Computed values

## TiRuCoCu (Pmmm)
MS2 results
remark: another spin order may be lower
total spin moment: 1.47 μB per formula unit

## YFe2Ge2 (I4/mmm)
r2SCAN meta-GGA results
total magnetic moment: 5.28 μB/formula unit